Calculated properties

We ran r²SCAN+rVV10 on orthorhombic WMoS₄ (Amm2) and found that its E_nonpolar − E_polar is 838 meV/atom.